With HSE06 + SOC, we obtain for Nd2CuO4-type La2PdO4 a me* (lightest direction) of 0.17 m_0, a density of states effective mass for electrons of 1.1 m_0, an effective density of states for electrons at T = 300 K of 2.7e+19 cm⁻³, a hole effective mass mh* of 2.2 m_0, a smallest eigenvalue of the hole effective mass tensor of 1.5 m_0 and an effective hole mass for density of states calculations of 12 m_0.